First-principles data

Cu2 Mg1 O1 Si1 Te3 (space group Cm, monoclinic) | HSE06 | unit-cell volume 365.2 Å³ | number of formula units Z 2 | volume per atom 22.83 Å³
Ge1 Se3 Sn2 (space group P-3m1, trigonal) | PBEsol | unit-cell volume 147.7 Å³ | number of formula units Z 1
Ag8 B8 Cd1 O32 Zn15 (space group I-4, tetragonal) | r²SCANh | unit-cell volume 1334 Å³ | number of atoms in the cell 128
Ag1 Te2 Tl1 (space group I-4m2, tetragonal) | PBEsol | unit-cell volume 224.7 Å³ | number of atoms in the cell 8
CaO (space group Pm-3m) | OFR2 | unit-cell volume (2 atoms) 24.21 Å³
As1 Fe4 P1 (space group Imma, orthorhombic) | r²SCAN (remark: not the ground state) | unit-cell volume (24 atoms) 296.7 Å³ | volume per atom 12.36 Å³
AgBi2O6 (space group C2/m) | r²SCAN | unit-cell volume 251.6 Å³ | number of formula units Z 2
B6 Er2 Mn3 Re4 (space group R-3m, rhombohedral) | r²SCAN | unit-cell volume (hexagonal axes, 45 atoms) 554.0 Å³
Eu1 Ge3 Rh1 (space group I4mm, tetragonal) | PBEsol | unit-cell volume (10 atoms) 190.3 Å³
Pb2BiTaO6 (space group Pmna) | PBEsol | unit-cell volume (20 atoms) 300.7 Å³
Al2 As6 In5 P1 (space group Imm2, orthorhombic) | PET-OMat-S+D3(BJ) (machine-learned potential) | unit-cell volume 737.8 Å³ | number of formula units Z 2 | volume per atom 26.35 Å³
In4 Mg4 Sr5 (space group I4/m, tetragonal) | r²SCAN | unit-cell volume 839.5 Å³ | number of atoms in the cell 26
In2 N1 P1 (space group R3m, rhombohedral) | PET-OMat-S (machine-learned potential) | unit-cell volume (hexagonal axes, Z = 3) 252.4 Å³ | volume per atom 21.03 Å³
Al1 Fe4 Li1 Se8 (space group F-43m, cubic) | PBEsol | unit-cell volume 1020 Å³ | number of atoms in the cell 56
Al1 Fe3 Sc2 (space group P6_3/mmc, hexagonal) | r²SCAN | unit-cell volume 183.4 Å³ | number of formula units Z 2
Fe23O25 (space group P-1) | r²SCAN+U | unit-cell volume 496.3 Å³ | number of atoms in the cell 48
In6P5As (space group C222) | PBEsol | unit-cell volume 620.3 Å³ | number of atoms in the cell 24
PaB12 (space group Fm-3m) | r²SCAN | unit-cell volume 421.2 Å³ | number of atoms in the cell 52 | volume per atom 8.100 Å³
In1 Pd2 Zn1 (space group P4/mmm, tetragonal) | r²SCAN | unit-cell volume 62.98 Å³ | number of atoms in the cell 4 | volume per atom 15.75 Å³
F1 O1 P1 (space group P2_1, monoclinic) | HSE06+D3(BJ) | unit-cell volume 96.30 Å³ | number of formula units Z 2
Mg1 Mn1 O3 (space group Cmcm, orthorhombic) | r²SCAN+U | unit-cell volume 180.4 Å³ | number of atoms in the cell 20
Cd1 Mg1 Sb4 Si2 (space group I-4, tetragonal) | r²SCAN | unit-cell volume 484.2 Å³ | number of atoms in the cell 16
Al4 Co3 (space group I4/mmm, tetragonal) | PBEsol | unit-cell volume 172.7 Å³ | number of formula units Z 2 | volume per atom 12.34 Å³
rock-salt lead(II) selenide (space group Fm-3m, cubic) | PBE | unit-cell volume 242.5 Å³ | number of formula units Z 4